Simulation summary

Crystal  Symmetry  Case  Method  Remark  Result
NdSm3Cu2O8  P4mm, tetragonal  -  r2SCAN meta-GGA  -  in-plane (ab) electron effective mass 0.55 m0
Mn3CoP2  Pmc2_1, orthorhombic  -  r2SCAN meta-GGA  -  stiffness matrix element C44 114 GPa; stiffness matrix element C55 95.4 GPa; stiffness matrix element C66 121 GPa
NaMgHg2F8  C2/m  -  HSE06 hybrid DFT  -  largest absolute integrated magnetization in any Hg atomic sphere 0.17 μ_B
PbAcO2Br  I4mm, tetragonal  -  r²SCAN+rVV10  -  d_NN(Pb–O) 2.39 Å; d_NN(Ac–O) 2.42 Å; d_NN(Ac–Br) 3.45 Å
half-Heusler HfCoBi  -  -  r2SCAN meta-GGA  -  atomic volume 19.4 Å^3/atom
Ca2Ta2O7(100) with a Sr2ZnN2(001) overlayer  -  -  r²SCAN+rVV10 with HSE06 band edges  -  valence band offset of Sr2ZnN2 with respect to Ca2Ta2O7 2.75 eV; conduction band offset of Sr2ZnN2 with respect to Ca2Ta2O7 0.65 eV
ZrTiIr  Imma  -  r2SCAN meta-GGA  -  E_f -0.84 eV/atom
MgHgZn4S6  P3m1  neutral Mg-on-Zn antisite (site 4 of 4), 36-atom cell  HSE06 hybrid DFT  -  calculated largest E_g near the Fermi energy 2.123 eV; calculated energy gap between occupied and unoccupied states 2.123 eV
Tl2Mg2US6  C2/m, monoclinic  -  r²SCAN+rVV10  -  energy above hull (E_hull) 46 meV atom⁻¹; cohesive energy 4.19 eV/atom; mass per unit volume 5.42 g/cm3; SOC-corrected formation energy -1.199 eV/atom
Ga5B3N6As2  P3m1  -  r2SCAN meta-GGA  -  lowest Γ-point phonon frequency excluding acoustic modes (imaginary reported as negative) 29.80 cm-1
Na2PaPuTe4  P2/m  -  r²SCAN+rVV10  -  ρλ product along the least favorable axis 157 ×10⁻¹⁶ Ω m²; transport spin polarization P_t 100 %
ZrNi4Pd  F-43m, cubic  -  r2SCAN meta-GGA  -  shortest Ni–Ni distance 2.37 Å; d_NN(Ni–Pd) 2.79 Å; d_NN(Zr–Ni) 2.79 Å
ytterbium chromite orthochromite  -  -  HSE06 hybrid DFT  -  calculated band gap 3.58 eV
Ba2ZnBiP  P2_1/m, monoclinic  -  r²SCAN+rVV10  -  number of 5p electrons per barium atom in filled states 6.0; occupied Ba 5p band center relative to the valence band maximum -13.56 eV; number of 3d electrons per zinc atom in filled states 10; occupied Zn 3d band center relative to the valence band maximum -7.32 eV; number of 6s electrons per bismuth atom in filled states 1.9; occupied Bi 6s band center relative to the valence band maximum -10.48 eV
CdIn2Se2S2  C2, monoclinic  -  r²SCAN+rVV10 shifted to the HSE06 gap  -  calculated offset of the absorption onset above the band gap 0.07 eV; direct absorption onset at α = 10 μm⁻¹ 3.21 eV; 589 nm absorption coefficient due to k-conserving transitions 0.00 per μm; theoretical maximum power conversion efficiency of a 0.5 μm thick solar cell from direct absorption 18.3 %
BaTiRuP2  I-4m2, tetragonal  -  r2SCAN meta-GGA  -  imaginary part of the interband dielectric function at 3 eV 11; imaginary part of the interband dielectric function at 5 eV 8.7
Co2(AsO4)Cl  P21/m  -  r²SCAN+U  -  electron density-of-states effective mass 29 m0; effective conduction band density of states (300 K) 4e+21 cm^-3; energy of the next same-spin conduction band above the lowest conduction band 0.00 eV; effective mass of holes 5.7 m0; hole density-of-states effective mass 12 m0; VB effective density of states at 300 K 1e+21 cm^-3
C8H28F6N2O4V2  P-1, triclinic  under an applied pressure of 0.5 GPa  DFT-LDA  -  magnetization M 0.04 μB/atom
TiV2Cl6  C2/m  -  r²SCAN+U+rVV10  -  energy above hull (E_hull) 1 meV atom⁻¹; mass per unit volume 3.04 g/cm3
P63/mmc Nb2AlC(10-10) on Fm-3m LiF(100)  -  -  r²SCAN+rVV10  this method failed a lab check: work of separation  work of separation 0.278 J/m^2
orthorhombic cadmium metastannate  -  -  r2SCAN meta-GGA  -  atomic volume 12.1 Å^3/atom
CdZrF6 (cadmium hexafluorozirconate)  P-31c, trigonal  -  HSE06+BSE  -  ground-state direct-exciton binding energy 2.067 eV; lowest optically allowed excitonic transition energy 6.133 eV; n(589 nm) with excitonic effects 1.572
niobium tin carbide MAX phase  -  -  PBEsol with spin–orbit coupling  -  phonon energy at 50% accumulation of the 77 K electrical resistivity 17 meV
BaSnSiS4  P2_1/m, monoclinic  -  r²SCAN+rVV10  -  number of 5p electrons per barium atom in filled states 6.0; occupied Ba 5p band center relative to the valence band maximum -12.58 eV; number of 5s electrons per tin atom in filled states 1.9; occupied Sn 5s band center relative to the valence band maximum -5.03 eV; number of 5p electrons per tin atom in filled states 1.6; number of 3p electrons per silicon atom in filled states 2.2